We ran r²SCAN+rVV10 on Cd2ZnBeS4 (space group I-4) and found that its net magnetic moment is 0.00 μB/formula unit.

When CoH6K3O6 (space group R-3c) is calculated with r²SCAN+rVV10, the total spin moment per formula unit is 0.00 μB.

When Na3SbO3 (space group I-43m) is calculated with r2SCAN, the net magnetic moment is 0.00 μB per formula unit.

We ran r2SCAN on LaRu2Si2 (space group I4/mmm) and found that its magnetic moment is 0.00 μB/formula unit.

We ran r2SCAN on MgNiO2 (space group Pmmm) and found that its total spin moment per formula unit is 0.00 μB.

We ran r2SCAN on CdCuVO4 (space group Cm) (remark: another spin order may be lower) and found that its net magnetic moment is 1.19 μB per formula unit.

We ran SCAN on CoIr2W (space group I4/mmm) (remark: another spin order may be lower) and found that its magnetic moment is 1.86 μB/formula unit.

When Au6CrZn2 (space group P-1) is calculated with r2SCAN, the magnetic moment per formula unit is 0.00 μB.

When NaSbTe2 (space group R-3m) is calculated with optB86b-vdW, the magnetic moment is 0.00 μB/formula unit.

When Eu2NaSe3 (space group Immm) is calculated with r²SCAN+rVV10, the total magnetic moment is 13.00 μB per formula unit.

We ran OFR2 on Ge2MnPdSr (space group F222) (remark: another spin order may be lower) and found that its total magnetic moment is 3.29 μB per formula unit.

When Am2NbO6Sc (space group P2_1/c) is calculated with r2SCAN, the total magnetic moment is 0.00 μB/formula unit.

We ran r²SCAN+rVV10 on CrBrCl2 (space group C2/m) (remark: the magnetic order is undecided) and found that its magnetic moment per formula unit is 3.0 μB.

When Ba2CuO8P2 (space group C2/m) is calculated with r²SCAN+U, the total magnetic moment is 0.00 μB per formula unit.

When CrInO3 (space group R-3) is calculated with r2SCAN, the total magnetic moment is 0.00 μB/formula unit.

When TiBiSe2 (space group P-6m2) is calculated with r2SCAN (remark: another spin order may be lower), the magnetic moment is 0.83 μB/formula unit.